At the HSEsol level, Ge substituting for Al (Ge_Al) (4-fold site) in La2Ag4ZnAl3 [No. 21] (site fraction 1/9) shows a mean density of states in a window of roughly ±0.4 eV centred on EF of 0.504 states/eV per atom.
According to r²SCAN, Cu4Zn2Ge [Cmmm] has a density of electronic states at εF of 0.29 per eV per atom.
At the r²SCAN level, LaCu4Ga6 [No. 187] shows a cell volume per atom of 16 Å³ per atom.
According to r²SCAN, Bi4Ti3O12 [Cc] has a shear modulus G of 48.6 GPa, a Young's modulus of 122 GPa, a Poisson's ratio ν of 0.25, a density ρ of 7.96 g/cm3, a K of 81.4 GPa and an AU of 0.76. In the lab, Bi4Ti3O12 (phase not stated) shows a density of 7.85 g/cm³ (298 K, orthorhombic crystals).
At the r²SCAN level, SrMgZnGa2 [I-4m2] shows an E_f of -0.4 eV atom⁻¹.
At the r²SCAN level, LaZrZn4 [P6/mmm] shows a shear modulus G of 49.7 GPa, a Young's modulus of 124 GPa, a Poisson's ratio ν of 0.25, a density ρ of 6.75 g/cm3, a K of 80.7 GPa and an AU of 0.22.
At the r2SCAN+rVV10 level, amorphous lanthanum lutetium oxynitride (La0.5Lu0.5O1.225N0.183) (remark: a learned potential made the glass) shows an electronic dielectric constant εel of 4.52 and a static dielectric constant of 21.7.
According to PBEsol+DMFT at 600 K with a fixed double counting, Fe4Co3Ni [No. 229] (double counting: fixed, bands: pbesol, kelvin: 600) has a magnetic-ion share of the DMFT DOS at the gap edge where that share is smaller (0 if gapless or if a wide band sets the gap) of 0.00 % and an average long-lived magnetic moment of the Fe atoms from DMFT of 2.31 μB.
According to rev-vdW-DF2, a (1 0 0)-oriented surface of In3GaAl2N6 [No. 5] (5.0-Å-thick slab) has a surface IP of 5.2 eV.
According to HSE06 with spin–orbit coupling, HgIn4P4S [No. 160] has an intrinsic carrier conc. (T = 600 K) of 1.5e+14 per cm³ and an intrinsic carrier conc. (T = 900 K) of 1.3e+16 per cm³.
According to r2SCAN shifted to the HSE06 gap, Ag2BiO3 [No. 34] has a refractive index na at 589 nm of 2.98, a refractive index at 589 nm for light polarized along b of 2.69 and an index of refraction for c-polarized light (589 nm) of 3.45.
At the r2SCAN+rVV10 level, a-Ta0.74Ge0.26Ox (remark: a learned potential made the glass) shows a phonon heat capacity Cv(500 K) in the harmonic approximation of 0.384 J g⁻¹ K⁻¹ and a phonon heat capacity Cv(600 K) in the harmonic approximation of 0.399 J g⁻¹ K⁻¹.